We ran PET-MAD-S 1.6 (machine-learned potential) on CaAg₄P₂ in #65 and found that its volume of the unit cell is 258.8 Å³, its number of atoms in the cell is 14 and its volume per atom is 18.49 Å³.
We ran r²SCAN+rVV10 on LiAlHO in P63/mmc and found that its unit-cell volume is 143.0 Å³, its number of atoms in the cell is 16 and its volume per atom is 8.940 Å³.
When Mn₂AgAl₃ in #123 is calculated with PBEsol, the conventional cell volume is 82.42 Å³, the number of atoms in the cell is 6 and the volume per atom is 13.74 Å³.
When Hf₃F₁₁ in #1 is calculated with r²SCAN, the unit cell volume (Z = 2) is 360.1 Å³.
We ran PBE on ScAlGa2N4 in R3m and found that its conventional cell volume (hexagonal axes, 24 atoms) is 237.3 Å³ and its volume per atom is 9.889 Å³.
When La₂ScTiO₆ in #14 is calculated with MACE-MPA-0 (machine-learned potential), the unit-cell volume is 259.1 Å³, the number of formula units Z is 2 and the volume per atom is 12.96 Å³.
When Hf3Ir3Co3AlIn2 in Imm2 is calculated with r²SCAN, the volume of the unit cell is 379.0 Å³ and the number of atoms in the cell is 24.
We ran PBE+D3(BJ) on BiSb₃SeTe₅ in #8 and found that its cell volume is 622.0 Å³ and its number of atoms in the cell is 20.
We ran r²SCAN+rVV10 on NbSnS₃Se in #156 and found that its conventional cell volume (Z = 1) is 131.4 Å³ and its volume per atom is 21.91 Å³.
We ran PBEsol on ringwoodite (Mg₂SiO₄) and found that its unit cell volume (Z = 8) is 526.9 Å³.
When TiNbB₄ in #119 is calculated with r²SCAN, the unit-cell volume is 106.1 Å³ and the number of atoms in the cell is 12.
When La₂FeIr₄Ga₃ in #115 is calculated with r²SCAN (remark: not the ground state), the cell volume is 187.5 Å³ and the number of formula units Z is 1.
We ran LDA on Li2Ga in Cmcm and found that its unit cell volume (Z = 4) is 170.9 Å³.
When In2Al2AsSb3 in P3m1 is calculated with r²SCAN, the unit cell volume is 244.6 Å³ and the number of formula units Z is 1.
We ran PBEsol on Sr₂CaPbTe₄ in #10 and found that its unit cell volume is 274.5 Å³, its number of formula units Z is 1 and its volume per atom is 34.32 Å³.
We ran HSE06 on CsK₂MnO₄ in #121 and found that its volume of the conventional unit cell (16 atoms) is 322.7 Å³.
We ran HSE06 on AuAlSe₂ in #13 and found that its cell volume is 176.4 Å³, its number of formula units Z is 2 and its volume per atom is 22.04 Å³.
When MgPo in #216 is calculated with rSCAN, the cell volume V (Z = 4) is 294.9 Å³.
We ran HSE06 on K₂LiAs in #63 and found that its volume of the conventional unit cell (Z = 4) is 488.6 Å³.
When In3GaAs3Sb in Pm is calculated with r²SCAN, the unit cell volume (8 atoms) is 229.3 Å³.
We ran PBEsol on Sc2In2AlGa3N8 in C2/m and found that its volume of the unit cell is 336.2 Å³ and its number of formula units Z is 2.
We ran PBE+D3(BJ) on LiAg₂ in #164 and found that its unit cell volume is 47.38 Å³ and its number of formula units Z is 1.
When h-Fe₃O₄ in #63 is calculated with PBEsol (remark: not the ground state; doubtful), the cell volume (28 atoms) is 247.7 Å³.
When NiHg₄ in #229 is calculated with LDA, the unit cell volume is 212.1 Å³ and the number of formula units Z is 2.